RhAgP2O8 (space group C2/m) was studied in BEEF-vdW, where its density of states within about 0.4 eV of the Fermi level equals 0.511 states/eV per atom, its spin polarisation near the Fermi level equals -6.61 % and its largest spin moment on one atom equals 0.224 μB.
Within HSE06, hafnium on the yttrium site (HfY) in monoclinic Ag6MgY (space group C2/m) (1 in 4) is found to have a density of states within about 0.4 eV of the Fermi level of 0.310 states/eV per atom.
Neutral tungsten on the titanium site (W(Ti)) (14-fold site) in trigonal Ti2V5W5 (space group P3m1) (36-atom cell) was studied in LDA, where its density of states within about 0.4 eV of the Fermi level equals 1.135 states/eV per atom.
Within HISS, a neutral O vacancy (5-fold site) in Mg6AlO8 (space group Fm-3m) (60-atom cell) is found to have a density of states within about 0.4 eV of the Fermi level of 0.346 states/eV per atom.